Calculated properties

compound; space group; functional; result
Bi2Al2Cr2O9; Pbam; DFT-r2SCAN; "calculated density 6.50 g/cc; formation energy ΔE_cp relative to the most competing phases 192 meV atom⁻¹; E_coh 5.12 eV/atom"
LuFe3Co2; P6/mmm; DFT-PBE; "calculated density 9.06 g/cc; E_coh 4.93 eV/atom; electronic density of states at the Fermi level N(E_F) 0.99 per eV per atom"
LaGaAlH; I41md; DFT-r2SCAN; "calculated density 5.48 g/cc; formation energy ΔE_cp relative to the most competing phases -26 meV atom⁻¹; E_coh 3.84 eV/atom; electronic density of states at the Fermi level N(E_F) 0.01 per eV per atom"
LiMnO3; Cc; DFT-r2SCAN; "calculated density 4.23 g/cc; formation energy ΔE_cp relative to the most competing phases 239 meV atom⁻¹; E_coh 4.40 eV/atom"